DFT results

compound; symmetry; functional; result
LiCaGe; Pnma, no. 62; r2SCAN; "interband ε2 (3 eV) 9.5; interband ε2 (5 eV) 6.5"
RuB; Immm, no. 71; r2SCAN; "plasma frequency 5.89 eV; rms Fermi velocity 6.84 ×10⁵ m/s; resistivity times mean free path 9.98 ×10⁻¹⁶ Ω m²; lowest plasma frequency 3.28 eV; highest plasma frequency 6.96 eV; resistivity times mean free path along best axis 6.77 ×10⁻¹⁶ Ω m²"
C₁₂H₁₇NO₄; P-1, no. 2; r2SCAN+rVV10; "energy above hull 251 meV/atom; cohesive energy 4.59 eV/atom; density 1.43 g/cm³"
SrAgInF₆; P4₂nm, no. 102; r2SCAN; "strongest Raman line 503 cm-1; strongest Raman line percent of area 34; strongest Raman line efficiency 21 ×10⁻⁹ per cm per sr; total Raman efficiency 63 ×10⁻⁹ per cm per sr; mean electronic permittivity 2.25"